Calculated properties

compound, symmetry, case, functional, result
thiospinel MnSc2S4, -, temp. 300 K, DFT-r2SCAN, frequency below which heat is carried in 100 nm grains (50%) 69 cm-1; frequency below which heat is carried in 100 nm grains (90%) 190 cm-1
Ca2Mn3CuGe4, P-4m2, -, DFT-r2SCAN, mean Bader charge (Ca) 1.41 e; mean Bader charge (Mn) 0.49 e; mean Bader charge (Cu) -0.19 e; mean Bader charge (Ge) -1.02 e